Simulation summary

formula & space group & functional & cohesive energy E_c [eV per atom] & theoretical density [g/cm^3] \\
\hline
Li3NpPu2Se6 & C2/m & DFT-r2SCAN & 4.31 & 6.87 \\